We ran PET-OMAD-S (machine-learned potential) on TaNbAsSb in No. 25 and found that its E_form is -0.37 eV per atom.
We ran r2SCAN on KCu3Cl6 in C2/m and found that its E_form is -1.00 eV per atom.
When Hf3NbSe8 in No. 166 is calculated with r2SCAN+rVV10, the E_form is -1.36 eV per atom.
We ran SCAN+rVV10 on Ga3BP4 in No. 38 and found that its E_form is -0.29 eV per atom.
When Ni2NbAl in No. 194 is calculated with r2SCAN, the E_form is -0.47 eV per atom.
We ran r2SCAN on TaRhPdPt in No. 119 and found that its E_form is -0.63 eV per atom.
When NaYIn2Cl6 in R3 is calculated with PBEsol, the E_form is -1.64 eV per atom.
We ran r2SCAN on Ni8Au in No. 139 and found that its E_form is 0.06 eV per atom.